Calculated properties

According to r2SCAN+rVV10, AgCuI2 (space group Pmn2_1) has a silver electric field gradient (Vzz) of -1.37 ×10²¹ V/m², an EFG asymmetry (Ag) of 0.99, a copper electric field gradient (Vzz) of -0.179 ×10²¹ V/m², an EFG asymmetry (Cu) of 0.75, an unsigned quadrupole coupling constant (QCC) of Cu of 0.951 MHz and a highest nuclear quadrupole resonance frequency of copper of 0.518 MHz. At the DFT-r2SCAN level, Li3Cd2Cl7 (space group Cmc2_1) shows a cadmium electric field gradient (Vzz) of -3.76 ×10²¹ V/m² and an EFG asymmetry (Cd) of 0.89. At the r2SCAN+rVV10 level, CsCeS2Cl (space group P21/m) shows a cesium electric field gradient (Vzz) of -7.47 ×10²¹ V/m², an EFG asymmetry (Cs) of 0.91, an unsigned quadrupole coupling constant (QCC) of Cs of 0.619 MHz, a highest nuclear quadrupole resonance frequency of cesium of 0.121 MHz, a cerium electric field gradient (Vzz) of -9.80 ×10²¹ V/m² and an EFG asymmetry (Ce) of 0.84. According to DFT-r2SCAN, MgIn4Ga (space group C2/m) has a magnesium electric field gradient (Vzz) of -0.16 ×10²¹ V/m², an EFG asymmetry (Mg) of 0.16, an unsigned quadrupole coupling constant (QCC) of Mg of 0.782 MHz, a highest nuclear quadrupole resonance frequency of magnesium of 0.233 MHz, a gallium electric field gradient (Vzz) of -2.82 ×10²¹ V/m² and an EFG asymmetry (Ga) of 0.06. At the r2SCAN+rVV10 level, C5H5AgN2O4 (space group C2/c) shows a silver electric field gradient (Vzz) of -10.9 ×10²¹ V/m² and an EFG asymmetry (Ag) of 0.95. According to DFT-r2SCAN, Li3InRh2O6 (space group C2/m) has an indium electric field gradient (Vzz) of 5.02 ×10²¹ V/m², an EFG asymmetry (In) of 0.02, an unsigned quadrupole coupling constant (QCC) of In of 93.7 MHz, a highest nuclear quadrupole resonance frequency of indium of 15.6 MHz, a rhodium electric field gradient (Vzz) of 0.33 ×10²¹ V/m² and an EFG asymmetry (Rh) of 0.49. At the r2SCAN+rVV10 level, K3ScCl6 (space group R-3) shows a potassium electric field gradient (Vzz) of -0.59 ×10²¹ V/m², an EFG asymmetry (K) of 0.73, an unsigned quadrupole coupling constant (QCC) of K of 0.859 MHz and a highest nuclear quadrupole resonance frequency of potassium of 0.466 MHz. According to DFT-r2SCAN, RhSbO4 (space group I4_1md) has a rhodium electric field gradient (Vzz) of 7.12 ×10²¹ V/m², an EFG asymmetry (Rh) of 0.63, an antimony electric field gradient (Vzz) of -7.21 ×10²¹ V/m², an EFG asymmetry (Sb) of 0.42, an unsigned quadrupole coupling constant (QCC) of Sb of 94.7 MHz and a highest nuclear quadrupole resonance frequency of antimony of 27.5 MHz. At the r2SCAN+rVV10 level, Y5NiSb2 (space group Pnma) shows a nickel electric field gradient (Vzz) of -3.12 ×10²¹ V/m², an EFG asymmetry (Ni) of 0.73, an unsigned quadrupole coupling constant (QCC) of Ni of 12.2 MHz, a highest nuclear quadrupole resonance frequency of nickel of 6.63 MHz, an antimony electric field gradient (Vzz) of -5.72 ×10²¹ V/m² and an EFG asymmetry (Sb) of 0.77. According to DFT-r2SCAN, MoNi6Sb (space group Pmm2) has a molybdenum electric field gradient (Vzz) of 3.60 ×10²¹ V/m², an EFG asymmetry (Mo) of 0.02, an unsigned quadrupole coupling constant (QCC) of Mo of 1.92 MHz, a highest nuclear quadrupole resonance frequency of molybdenum of 0.574 MHz, an antimony electric field gradient (Vzz) of -1.36 ×10²¹ V/m² and an EFG asymmetry (Sb) of 0.28. At the DFT-r2SCAN level, Zr3Cu3Al2 (space group P63/mcm) shows a zirconium electric field gradient (Vzz) of -4.64 ×10²¹ V/m², an EFG asymmetry (Zr) of 0.67, an unsigned quadrupole coupling constant (QCC) of Zr of 19.7 MHz, a highest nuclear quadrupole resonance frequency of zirconium of 5.51 MHz, a copper electric field gradient (Vzz) of -0.16 ×10²¹ V/m² and an EFG asymmetry (Cu) of 0.30. According to DFT-r2SCAN, SrPt2Zn2 (space group I4/mmm) has a strontium electric field gradient (Vzz) of 1.69 ×10²¹ V/m², an EFG asymmetry (Sr) of 0.00, an unsigned quadrupole coupling constant (QCC) of Sr of 12.5 MHz and a highest nuclear quadrupole resonance frequency of strontium of 2.08 MHz.